gasparite-(La) (lanthanum arsenate) by r2SCAN shifted to the HSE06 gap -> n_∞ 1.85, electronic part of the relative permittivity (ε_el) 3.42, real part of the complex refractive index at 589 nm 1.87, double refraction at long wavelengths 0.046, optical birefringence at 589 nm 0.048, V_d 52
Y3AlO6 (Cmc21), holes by r2SCAN with spin–orbit coupling -> (PF/τ)_max (300 K) 12 ×10¹⁰ W/(m K² s), (PF/τ)_max (600 K) 20 ×10¹⁰ W/(m K² s), (PF/τ)_max (900 K) 25 ×10¹⁰ W/(m K² s)
B3Fe2Ru (R32) by HISS -> density of states N(E) averaged over approximately E_F ± 0.2 eV 0.236 states/eV per atom
nickel trialuminide (Pmmm), +1.6% (001) biaxial strain, out-of-plane dimension fixed by vdW-DF -> lowest zone-center optical phonon frequency (negative if imaginary) 86.85 cm-1
CdF6GaIn (P312) by r2SCAN -> strong-absorption onset (α = 10 μm⁻¹) 3.624 eV, spectral reflectance at 589 nm 7.046 %, real part of the complex refractive index at 589 nm 1.723, extinction coefficient k at 589 nm 0.000, real part of the complex refractive index at 193 nm 1.466, extinction coefficient k at 193 nm 0.475
Pt4Ag7 (Cm) by r2SCAN, intrinsic part, bands filled at 300 K -> SHC for spin along the spin-current direction (r2SCAN) 376 ħ/e S/cm, intrinsic spin Hall conductivity calculated with r²SCAN 804 ħ/e S/cm
C5H5CoN5O3 (P-1) by r2SCAN+rVV10 -> average Bader volume of Co 9.4 Å^3, average Bader volume of C 7.9 Å^3, average Bader volume of O 16.5 Å^3, average Bader volume of N 12.5 Å^3, average Bader volume of H 3.8 Å^3
CaF6HgRb2 (R3) by derived from HSE06, and from the study of self-trapping (r2SCAN, with the carrier's self-interaction removed), with any spin-orbit correction -> calculated E_g (incl. any SOC shift) − small electron polaron level depth 1.53 eV